Within r2SCAN, FeCo4 in I4/m is found to have a field gradient Vzz (Fe) of -0.75 ×10²¹ V/m², a field gradient's asymmetry (Fe) of 0.00, a field gradient Vzz (Co) of -1.20 ×10²¹ V/m², a field gradient's asymmetry (Co) of 0.86, a quadrupole coupling size (Co) of 12.2 MHz and a highest NQR line (Co) of 2.40 MHz.
A Ti interstitial in hexagonal barium titanium oxide was studied in HSE06 (remark: The perfect crystal gains by a distortion that a defect or a carrier set off in another calculation, so it is probably unstable at 0 K, and these numbers are for the undistorted form), where its transition level above valence band (+4/+3) equals 2.25 eV and its transition level below conduction band (+4/+3) equals 1.06 eV.
Cr2AgPmO8 in I-4m2, #119 was studied in r2SCAN (remark: 4f levels left out), where its energy above hull equals 0.0 meV/atom and its density equals 4.80 g/cm³.
Within r2SCAN+U, the LTO NiLa2O4(010) surface (O termination above La, from the bulk band edges) is found to have a surface ionization energy of 3.43 eV.